MnGeO4 (P21/c)
functional: r2SCAN+U
magnetic moment per formula unit: 0.00 μB

KCaVCl6 (P-31c)
functional: r2SCAN+U+rVV10
magnetic moment: 2.00 μB/formula unit

Sc3MgAs4 (Pm-3m)
functional: DFT-r2SCAN
total spin moment per formula unit: 0.00 μB

SrNi2Zn2 (I4/mmm)
functional: DFT-r2SCAN
magnetic moment: 0.00 μB per formula unit

Ni2Cu3Au4 (I4/mmm)
functional: DFT-r2SCAN
remark: the magnetic order is undecided
total spin moment: 1.33 μB/formula unit

YCoAl2 (Cmcm)
functional: DFT-r2SCAN
net magnetic moment: 0.00 μB/formula unit

PrHfPt (P4/nmm)
functional: DFT-r2SCAN
remark: 4f moments left out
magnetic moment per formula unit: 0.00 μB

LiCr(PO4)F (P-1)
functional: r2SCAN+U
remark: the magnetic order is undecided
total magnetic moment: 3.00 μB/formula unit

Na2Sr3PuO6 (C2/m)
functional: DFT-r2SCAN
total magnetic moment: 0.00 μB/formula unit

Sc6CSe2 (P21/c)
functional: DFT-r2SCAN
net moment m per formula unit: 0.66 μ_B

Mn2Cu2Sn3 (Pnma)
functional: DFT-r2SCAN
remark: the magnetic order is undecided
magnetic moment: 3.4 μB/formula unit

LiSrBO3 (C2/m)
functional: DFT-HSE06
net moment per formula unit: 0.00 μB